Calculated properties

HSE gives In on Al's site in amorphous Zr2Al2O7 (mean over sites) (remark: this method failed its lab check; a learned potential made the glass) a U_eff (q = -1) of -0.60 eV.
r²SCAN predicts that Ti$_4$CuGaN$_2$ [P-6m2] has a g(E$_F$) of 0.55 per eV per atom.
r2SCAN+rVV10 gives In$_2$HfS$_3$ [P2$_1$/m] a bulk modulus of 27 GPa.
r²SCAN gives Mn$_4$Ir$_2$Co [R-3m] (in the unit cell of Ti$_4$Ir$_2$Co) a magnetization M of 2.63 Bohr magnetons per atom.